Computed values

According to DFT-r2SCAN, TlGeAsO6 [P312] has an in-plane (ab) electron effective mass of 0.20 mₑ and an electron effective mass along the c axis of 0.18 mₑ. According to DFT-r2SCAN, Ba2Nb6O15(TeO3)2 [C2/m, no. 12] has a conduction-band effective mass along b of 0.57 mₑ, an electron effective mass along a direction 3° from [100] of 1.9 mₑ and an electron mass 3° off the ab-plane normal of 3.5 mₑ. According to DFT-r2SCAN, PbCu4(SeO3)4Br2 [C2/c, no. 15] has an electron effective mass along the c axis of 1.0 mₑ. According to DFT-r2SCAN, CaCO3 [P321] has an in-plane (ab) electron effective mass of 2.3 mₑ and an electron effective mass along the c axis of 1.9 mₑ.